First-principles data

At the DFT-PBEsol level, CdSbSe₂I in C2/m shows a volume of the unit cell of 557.9 Å³, a number of formula units Z of 4 and a volume per atom of 27.89 Å³.
According to mBEEF, HfZr2TiN2 in Amm2 has a volume of the unit cell of 177.2 Å³, a number of formula units Z of 2 and a volume per atom of 14.77 Å³.
At the DFT-PBEsol level, TaP₄ in C2/c shows a volume of the unit cell (20 atoms) of 338.4 Å³.
At the PET-OMAD-S (machine-learned potential) level, cubic double perovskite BYNO shows a volume of the unit cell of 596.3 Å³ and a number of atoms in the cell of 40.
At the r²SCAN0 level, orthorhombic molybdenum trioxide shows a volume of the unit cell of 206.2 Å³ and a number of formula units Z of 4.
At the MACE-MPA-0 (machine-learned potential) level, Mg₂CuO₃ in Immm shows a volume of the unit cell of 123.6 Å³ and a number of atoms in the cell of 12.
According to MACE-MPA-0 (machine-learned potential), In₂GaSb₂As in Cm has a volume of the unit cell (Z = 2) of 380.9 Å³.
According to hybrid DFT (HSE06), Sc₂InTe in P6₃/mmc has a volume of the unit cell (Z = 2) of 202.1 Å³.
At the DFT (r2SCAN) level, Sn₂OF₅ in C2/m shows a volume of the unit cell (32 atoms) of 457.9 Å³ and a volume per atom of 14.31 Å³.
According to DFT-PBEsol, BeCdSnSiP₄ in I4̄ has a volume of the unit cell (Z = 2) of 326.3 Å³ and a volume per atom of 20.39 Å³.
According to DFT (r2SCAN), CoVO₃ in Pna2₁ has a volume of the unit cell (40 atoms) of 413.2 Å³ and a volume per atom of 10.33 Å³.
According to hybrid DFT (HSE06), OsIn3 in P42/mnm has a volume of the unit cell of 361.5 Å³ and a number of formula units Z of 4.
According to DFT-PBEsol, BeHg₃Te₃S in Pm has a volume of the unit cell (8 atoms) of 231.1 Å³ and a volume per atom of 28.89 Å³.
At the r²SCAN+rVV10 level, YSb₂O₄Cl in P4/mmm shows a volume of the unit cell (Z = 1) of 123.0 Å³.
At the optB86b-vdW level, VMo₃ in Fm3̄m shows a volume of the unit cell (Z = 4) of 239.0 Å³ and a volume per atom of 14.94 Å³.
At the WC level, K2SCl4 in I4/mmm shows a volume of the unit cell of 400.7 Å³ and a number of formula units Z of 2.
According to PET-MAD-S 1.6 (machine-learned potential), HfZr2TiSi4 in Pmm2 has a volume of the unit cell of 138.6 Å³ and a number of formula units Z of 1.
According to DFT (r2SCAN), HoFe₃Ge₂ in P6₃/mmc has a volume of the unit cell (Z = 2) of 188.6 Å³.
According to DFT (LDA), TaNbCN in C2 has a volume of the unit cell of 345.1 Å³, a number of formula units Z of 8 and a volume per atom of 10.78 Å³.
According to r²SCAN+U, Sc₄V₂O₉ in P3̄c1 has a volume of the unit cell (30 atoms) of 335.7 Å³ and a volume per atom of 11.19 Å³.
According to DFT (r2SCAN), ScRu2GaC in Cmcm has a volume of the unit cell of 282.2 Å³ and a number of formula units Z of 4.
At the MACE-MPA-0 (machine-learned potential) level, ZrNbW2N4 in P-6m2 (remark: doubtful: it relaxed to a cell whose proportions differ from the given one's by over 8%) shows a volume of the unit cell (Z = 1) of 86.67 Å³.
According to DFT-PBEsol, Sc6CoPtCu4 in C2/m has a volume of the unit cell of 392.4 Å³ and a number of atoms in the cell of 24.
According to MEAM (force field), CoPt in P4/nmm has a volume of the unit cell of 53.28 Å³ and a number of atoms in the cell of 4.
At the hybrid DFT (HSE06) level, Cs₂SrGe₄ in R3 shows a volume of the unit cell (hexagonal axes) of 723.5 Å³ and a number of atoms in the cell of 21.
According to DFT (LDA), LiBi₇SbInTe₁₄ in Pm has a volume of the unit cell (24 atoms) of 752.3 Å³ and a volume per atom of 31.35 Å³.
At the DFT-PBEsol level, TaNb₃WC₅ in R3m shows a volume of the unit cell (hexagonal axes) of 325.0 Å³, a number of atoms in the cell of 30 and a volume per atom of 10.83 Å³.
At the DFT (r2SCAN) level, Ti₂Ta₃Rh in C2/m shows a volume of the unit cell of 401.0 Å³ and a number of atoms in the cell of 24.
At the r²SCAN+SOC level, Pd₈TeS in P4̄ shows a volume of the unit cell of 160.3 Å³ and a number of formula units Z of 1.
At the PET-OMat-S (machine-learned potential) level, zirconium silicate (ZrSiO₄) in F4̄3m shows a volume of the unit cell (24 atoms) of 570.2 Å³ and a volume per atom of 23.76 Å³.
According to MACE-MPA-0 (machine-learned potential), HfCr₆P₄ in P6̄m2 has a volume of the unit cell (11 atoms) of 136.5 Å³.
At the hybrid DFT (HSE06) level, ScPd₂Mg₂ in P3̄m1 shows a volume of the unit cell (Z = 1) of 98.17 Å³.